Within r2SCAN, Cs1 O8 S2 Sb1 (P2₁2₁2₁) is found to have a hole mass (along a) of 6.4 m_e.
La1 Na1 Se2 (R-3m) was studied in WC, where its calculated band gap equals 2.06 eV.
Within r2SCAN, Al3 Gd3 Ge2 Os1 (P-62m) is found to have a site moments (Gd) of 7.07 μB, a site moments (Os) of -0.11 μB and a site moments (Ge) of -0.07 μB.
Si_Sn in amorphous SnO (atomic ratio Sn:O = 33.3:66.7) (site average) was studied in r2SCAN (remark: the same calculation in HSE06 failed its lab check; a learned potential made the glass; only 1 of 6 sites gave a value), where its transition level above valence band (0/-1) equals 2.33 eV and its transition level above valence band (-1/-2) equals 1.59 eV.
Within r2SCAN, Al3 Mg6 Sr2 (P-62m) is found to have a colour CIELAB (L*) of 81, a colour CIELAB (a*) of 0.00, a colour CIELAB (b*) of -4 and a colour CIELAB (C*) of 4.
Cs1 K3 (P6₃/mmc) was studied in r2SCAN, where its volume equals 88.1 Å³/atom.
As1 P1 Sn2 (Amm2) was studied in r2SCAN, where its electrons per atom (filled shells, Sn 5s) equals 1.5, its band centre from the Fermi level (filled shells, Sn 5s) equals -7.02 eV, its electrons per atom (filled shells, Sn 5p) equals 2.1, its electrons per atom (filled shells, As 4s) equals 1.6, its band centre from the Fermi level (filled shells, As 4s) equals -11.13 eV and its electrons per atom (filled shells, As 4p) equals 3.6.
Within r2SCAN, Fe1 Ni1 Ru1 V1 (Pmmm) is found to have an interband ε2 (0.5 eV) of 55, an interband ε2 (0.75 eV) of 41, an interband ε2 (1 eV) of 35, an interband ε2 (1.25 eV) of 33, an interband ε2 (1.5 eV) of 41 and an interband ε2 (2 eV) of 47.
Within LDA, Ge1 Sb1 Sc1 Se4 (R3m) is found to have an energy of formation of -0.75 eV/atom.
Within PBEsol+DMFT, VPd2Au (P4/mmm) is found to have a largest lasting moment of a d shell in the paramagnet of 0.836 μB, a largest instantaneous moment of a d shell of 2.126 μB and a mass enhancement of the quasiparticles of 1.544.
the Cu (001)/antifluorite-structured Na₂O (110) interface was studied in r2SCAN+rVV10 (remark: this method failed a lab check: a work of adhesion's change between two substrates), where its work of separation equals 1.08 J/m², its work of adhesion (at most twice the metal's surface energy) equals 1.08 J/m² and its contact angle equals 118 degrees.
a SnO/SnSe₂ van der Waals heterostructure was studied in r2SCAN+rVV10, where its binding energy equals 11.0 meV/Å², its spacing equals 3.77 Å and its interface dipole equals -0.107 eV.
Within HSE06 with spin–orbit coupling, gallium monoarsenide is found to have a undoped carriers of each sign (900 K) of 4.8e+15 per cm³.
Hg2 Pb1 Te4 Zn1 (P3m1) was studied in r2SCAN, where its mean electron mass equals 0.08 m_e.
Within vdW-DF3-opt2, TiMoPd (P4/nmm) is found to have a density of states within about 0.2 eV of the Fermi level of 0.656 states/eV per atom.
Valence-band holes in α-hydrogen iodate was studied in HSE06 with spin–orbit coupling, where its Seebeck coefficient at 600 K (doping 1e+18 per cm³) equals 731 μV/K, its Seebeck coefficient at 600 K (doping 1e+19 per cm³) equals 533 μV/K, its Seebeck coefficient at 600 K (doping 1e+20 per cm³) equals 338 μV/K and its Seebeck coefficient at 600 K (doping 1e+21 per cm³) equals 157 μV/K.
Br6 Na1 Rb1 Sr2 (R3) was studied in HSE06, where its calculated least direct gap equals 5.67 eV, its calculated band gap with spin-orbit coupling equals 5.52 eV and its calculated least direct gap with spin-orbit coupling equals 5.52 eV.
Co1 Fe4 Ni1 Pd2 (I4/mmm) ((001)-plane biaxial strain: +2.4%) was studied in SevenNet-l3i5 (machine-learned potential), where its volume equals 12.8 Å³/atom.
Re on Si's site in amorphous La2Si2O7 (mean over sites) was studied in HSE06 (remark: this method failed its lab check; a learned potential made the glass), where its transition level above valence band (+3/+2) equals 1.56 eV, its transition level below conduction band (+3/+2) equals 4.28 eV, its transition level above valence band (+2/+1) equals 2.54 eV, its transition level below conduction band (+2/+1) equals 3.29 eV, its transition level above valence band (+1/0) equals 3.15 eV and its transition level below conduction band (+1/0) equals 2.69 eV.
Ru5 Si2 Ta1 Y2 (P4/mbm) was studied in r2SCAN, where its electrons per atom (filled shells, Y 4d) equals 2.1, its band centre from the Fermi level (filled shells, Y 4d) equals -2.35 eV, its electrons per atom (filled shells, Ta 5d) equals 3.6, its band centre from the Fermi level (filled shells, Ta 5d) equals -2.57 eV, its electrons per atom (filled shells, Ru 4d) equals 7.5 and its band centre from the Fermi level (filled shells, Ru 4d) equals -2.32 eV.
Rh1 S4 Ta1 (Pmn2₁) was studied in r2SCAN+rVV10, where its elastic constant (C44) equals 4.5 GPa, its elastic constant (C55) equals 15.9 GPa and its elastic constant (C66) equals 53.7 GPa.
C1 Sc2 Sn1 (P6₃/mmc) was studied in r2SCAN, where its colour CIELAB (L*) equals 78, its colour CIELAB (a*) equals -1, its colour CIELAB (b*) equals 10 and its colour CIELAB (C*) equals 10.
Within PBEsol, Cr2GaC MAX phase (P63/mmc) (remark: the magnetic order is undecided) is found to have a largest atomic moment of 0.26 μB, a magnetisation of 0.00 T, a size of the spin polarisation at Fermi level of 0.00 % and a lead of parallel spins over the best other order of -1 meV per magnetic atom.
Within r2SCAN+rVV10, the (11-2) surface of C3H6N7NaO2 (C2/c) (ending in half a plane of Na2H6 over CH2NO2, from the bulk band edges) is found to have a surface electron affinity of 1.99 eV.
Hg7 Mg1 S4 Se4 (P3m1) was studied in N12, where its energy of formation equals -0.25 eV/atom.
Within r2SCAN, Au3 Pt1 Sc4 (Pmmm) is found to have a permittivity at 633 nm (ε1) of -4.1 and a permittivity at 633 nm (ε2) of 5.4.
Br1 Hf1 I2 (C2/m) was studied in r2SCAN, where its bulk modulus equals 13 GPa.
Within r2SCAN shifted to the HSE06 gap, Bi1 Mg1 O5 Ta1 (Pbca) is found to have a refractive index at 589 nm (along a) of 2.22, a refractive index at 589 nm (along b) of 2.22 and a refractive index at 589 nm (along c) of 2.19.
Br8 Fe2 Na1 Rb1 (C2/m) was studied in r2SCAN+U+rVV10, where its distance to the next valence band of its spin equals 0.03 eV.
Within r2SCAN, Y_Ti (10-fold site) in Ni1 Pt1 Si2 Ti2 (R3m) (1 of 8 replaced) is found to have a substitution energy of 0.90 eV.
Within r2SCAN, B2 La1 Ru3 (P6/mmm) is found to have an interband ε2 (0.5 eV) of 48, an interband ε2 (0.75 eV) of 59, an interband ε2 (1 eV) of 52, an interband ε2 (1.25 eV) of 27, an interband ε2 (1.5 eV) of 22 and an interband ε2 (2 eV) of 14.
Within r2SCAN+D3(BJ), S6 Ta1 Ti1 V1 (P3m1) is found to have a lowest optical phonon at the zone centre (negative if imaginary) of 28.16 cm⁻¹.